DFT results

Au₆CuInSn₈ (space group P-3m1, no. 164), neutral native Cu interstitial (Cuᵢ), 48 atoms/cell / r²SCAN / largest shift of a host atom 0.266 Å